Computed values

Sc3MnFe8 (R3m); r2SCAN; E_above_hull: 37 meV/atom; cohesive energy per atom: 4.47 eV per atom; electronic density of states at the Fermi level N(EF): 1.04 per eV per atom; Sommerfeld parameter γ from the bare DOS at EF: 29.4 mJ/(mol K²); crystal density: 6.18 g cm⁻³
LaCuAgSi2 (I-4m2); r2SCAN; E_above_hull: 35 meV/atom; cohesive energy per atom: 4.52 eV per atom; electronic density of states at the Fermi level N(EF): 0.27 per eV per atom; Sommerfeld parameter γ from the bare DOS at EF: 3.15 mJ/(mol K²); crystal density: 6.60 g cm⁻³
Pd7ZnSb2Te2 (I4/mmm); r2SCAN; E_above_hull: 95 meV/atom; cohesive energy per atom: 3.68 eV per atom; electronic density of states at the Fermi level N(EF): 0.37 per eV per atom; Sommerfeld parameter γ from the bare DOS at EF: 10.4 mJ/(mol K²); crystal density: 9.04 g cm⁻³; E_form (SOC): -0.358 eV per atom
Ca3Au2Al4 (C2/m); r2SCAN; E_above_hull: 76 meV/atom; cohesive energy per atom: 3.60 eV per atom; electronic density of states at the Fermi level N(EF): 0.49 per eV per atom; Sommerfeld parameter γ from the bare DOS at EF: 10.26 mJ/(mol K²); crystal density: 4.99 g cm⁻³; E_form (SOC): -0.565 eV per atom
DyAu2Al2 (P4/nmm); r2SCAN (remark: 4f levels left out); E_above_hull: 0.0 meV/atom; electronic density of states at the Fermi level N(EF): 0.40 per eV per atom; Sommerfeld parameter γ from the bare DOS at EF: 4.65 mJ/(mol K²); crystal density: 10.46 g cm⁻³; E_form (SOC): -0.784 eV per atom
Y3RhIn3Ge2 (P-62m); r2SCAN; E_above_hull: 0.0 meV/atom; cohesive energy per atom: 4.48 eV per atom; electronic density of states at the Fermi level N(EF): 0.25 per eV per atom; Sommerfeld parameter γ from the bare DOS at EF: 5.31 mJ/(mol K²); crystal density: 7.24 g cm⁻³
YbPd(CO3)2 (P-1); r2SCAN; E_above_hull: 48 meV/atom; cohesive energy per atom: 5.57 eV per atom; electronic density of states at the Fermi level N(EF): 0.50 per eV per atom; Sommerfeld parameter γ from the bare DOS at EF: 11.8 mJ/(mol K²); crystal density: 5.51 g cm⁻³; E_form (SOC): -1.724 eV per atom
RhPd4 (R-3m); r2SCAN; E_above_hull: 28 meV/atom; cohesive energy per atom: 4.34 eV per atom; electronic density of states at the Fermi level N(EF): 1.07 per eV per atom; Sommerfeld parameter γ from the bare DOS at EF: 12.55 mJ/(mol K²); crystal density: 11.87 g cm⁻³
PbCeN (P4/nmm); r2SCAN; E_above_hull: 0.0 meV/atom; cohesive energy per atom: 5.03 eV per atom; electronic density of states at the Fermi level N(EF): 0.32 per eV per atom; Sommerfeld parameter γ from the bare DOS at EF: 2.28 mJ/(mol K²); crystal density: 8.84 g cm⁻³; E_form (SOC): -1.194 eV per atom
V5Ru6Pd (Immm); r2SCAN; E_above_hull: 61 meV/atom; cohesive energy per atom: 5.68 eV per atom; electronic density of states at the Fermi level N(EF): 0.72 per eV per atom; Sommerfeld parameter γ from the bare DOS at EF: 20.4 mJ/(mol K²); crystal density: 9.87 g cm⁻³
Y3Pt12Sn (P4/mmm); r2SCAN; E_above_hull: 1 meV/atom; cohesive energy per atom: 6.13 eV per atom; electronic density of states at the Fermi level N(EF): 0.62 per eV per atom; Sommerfeld parameter γ from the bare DOS at EF: 23.4 mJ/(mol K²); crystal density: 16.68 g cm⁻³; E_form (SOC): -0.845 eV per atom
ScAg2Zn (I-4m2); r2SCAN; E_above_hull: 81 meV/atom; cohesive energy per atom: 3.01 eV per atom; electronic density of states at the Fermi level N(EF): 0.48 per eV per atom; Sommerfeld parameter γ from the bare DOS at EF: 4.48 mJ/(mol K²); crystal density: 7.75 g cm⁻³
Sc3Cu2Ga4 (C2/m); r2SCAN; E_above_hull: 17 meV/atom; cohesive energy per atom: 4.06 eV per atom; electronic density of states at the Fermi level N(EF): 0.46 per eV per atom; Sommerfeld parameter γ from the bare DOS at EF: 9.90 mJ/(mol K²); crystal density: 5.92 g cm⁻³
YCoZn (Pnma); r2SCAN; E_above_hull: 128 meV/atom; cohesive energy per atom: 3.61 eV per atom; electronic density of states at the Fermi level N(EF): 0.67 per eV per atom; Sommerfeld parameter γ from the bare DOS at EF: 4.74 mJ/(mol K²); crystal density: 6.56 g cm⁻³
Ca3Pt2Ge2 (Pbcm); r2SCAN; E_above_hull: 0.0 meV/atom; cohesive energy per atom: 4.61 eV per atom; electronic density of states at the Fermi level N(EF): 0.36 per eV per atom; Sommerfeld parameter γ from the bare DOS at EF: 6.02 mJ/(mol K²); crystal density: 7.10 g cm⁻³; E_form (SOC): -0.966 eV per atom
hexagonal Ni2In (P63/mmc); r2SCAN; E_above_hull: 138 meV/atom; cohesive energy per atom: 3.91 eV per atom; electronic density of states at the Fermi level N(EF): 0.49 per eV per atom; Sommerfeld parameter γ from the bare DOS at EF: 3.45 mJ/(mol K²); crystal density: 9.45 g cm⁻³
Y3Rh8In (R3m); r2SCAN; E_above_hull: 30 meV/atom; cohesive energy per atom: 5.50 eV per atom; electronic density of states at the Fermi level N(EF): 0.87 per eV per atom; Sommerfeld parameter γ from the bare DOS at EF: 24.7 mJ/(mol K²); crystal density: 9.64 g cm⁻³
Sr2Ag3ZnGa4 (P-4m2); r2SCAN; E_above_hull: 51 meV/atom; cohesive energy per atom: 2.83 eV per atom; electronic density of states at the Fermi level N(EF): 0.42 per eV per atom; Sommerfeld parameter γ from the bare DOS at EF: 9.9 mJ/(mol K²); crystal density: 6.52 g cm⁻³
BaCaSb (P4/nmm); r²SCAN+rVV10; E_above_hull: 71 meV/atom; cohesive energy per atom: 3.50 eV per atom; electronic density of states at the Fermi level N(EF): 0.36 per eV per atom; Sommerfeld parameter γ from the bare DOS at EF: 2.55 mJ/(mol K²); crystal density: 4.49 g cm⁻³; E_form (SOC): -1.086 eV per atom
HfPt6Cu (P4/mmm); r2SCAN; E_above_hull: 0.0 meV/atom; cohesive energy per atom: 6.20 eV per atom; electronic density of states at the Fermi level N(EF): 0.88 per eV per atom; Sommerfeld parameter γ from the bare DOS at EF: 16.64 mJ/(mol K²); crystal density: 19.22 g cm⁻³; E_form (SOC): -0.630 eV per atom
Y4IrSe2S (Imma); r2SCAN; E_above_hull: 26 meV/atom; cohesive energy per atom: 5.76 eV per atom; electronic density of states at the Fermi level N(EF): 0.62 per eV per atom; Sommerfeld parameter γ from the bare DOS at EF: 11.60 mJ/(mol K²); crystal density: 6.44 g cm⁻³; E_form (SOC): -1.810 eV per atom
Cu2AlGeS4 (I-42m); r2SCAN; E_above_hull: 105 meV/atom; cohesive energy per atom: 3.96 eV per atom; electronic density of states at the Fermi level N(EF): 0.32 per eV per atom; Sommerfeld parameter γ from the bare DOS at EF: 6.08 mJ/(mol K²); crystal density: 3.82 g cm⁻³
BaAg2Ga3 (Cmcm); r2SCAN; E_above_hull: 64 meV/atom; cohesive energy per atom: 3.01 eV per atom; electronic density of states at the Fermi level N(EF): 0.26 per eV per atom; Sommerfeld parameter γ from the bare DOS at EF: 3.60 mJ/(mol K²); crystal density: 7.11 g cm⁻³
Y4SbAs2Te (P2/m); r²SCAN+rVV10; E_above_hull: 10 meV/atom; cohesive energy per atom: 5.30 eV per atom; electronic density of states at the Fermi level N(EF): 0.24 per eV per atom; Sommerfeld parameter γ from the bare DOS at EF: 4.48 mJ/(mol K²); crystal density: 5.86 g cm⁻³; E_form (SOC): -1.702 eV per atom